Simulation summary

formula & space group & functional & remark & result \\
\hline
Cu2MgSnS4 & I-42m & r2SCAN with spin–orbit coupling & The undoped crystal's own electrons and holes change the coefficient by 10 μV/K or more up to 10¹⁸ per cm³ at 600 K and up to 10¹⁹ at 900 K, and the second set's often at heavier doping and lower temperature too. Those values, of which some even have their sign reversed, hang on the gap, and on giving electrons and holes the same relaxation time. r2SCAN usually makes a gap too narrow. HSE06 gives these bands a gap of 1.47 eV & S$_a$ (undoped, 300 K) -669 uV/K; S$_a$ (undoped, 600 K) -306 uV/K; S$_a$ (undoped, 900 K) -190 uV/K; intrinsic Seebeck coefficient along the c axis at room temperature -817 uV/K; intrinsic Seebeck coefficient along the c axis at 600 K -380 uV/K; intrinsic Seebeck coefficient along the c axis at 900 K -248 uV/K \\
Ti$_2$MoAl & Fm$\bar{3}$m & r2SCAN & - & bulk modulus 158 GPa \\
boron oxide-I & - & r2SCAN & - & position of the strongest Raman peak 217 cm⁻¹; percentage of the total Raman spectral area in the strongest line 19; differential Raman cross section per unit volume of the strongest line 18 ×10⁻⁹ per cm per sr; Raman scattering efficiency dS/dΩ summed over all modes 96 ×10⁻⁹ per cm per sr; average electronic dielectric constant 2.69 \\
BaCaZn$_2$Pb$_2$ & P$\bar{3}$m1 & HSEsol & - & calculated energy gap 0.00 eV \\
HfNiRhPt & Pmmm & r2SCAN & - & C11 352 GPa; C12 177 GPa; C13 177 GPa; C22 329 GPa; C23 156 GPa; C33 343 GPa \\
Cu$_5$PdSe$_4$(0 0 1) & P$\bar{4}$ & r2SCAN & - & E$_{vac}$ − E$_F$ 4.96 eV \\
amorphous Si-Ca-B-O (cation ratio Si:Ca:B = 64:23:13) & - & r2SCAN & a learned potential made the glass & dielectric constant κ (static) 5.669 \\
PbOsO$_3$ & Fd$\bar{3}$m & r2SCAN & - & formation energy from the elements -1.13 eV per atom \\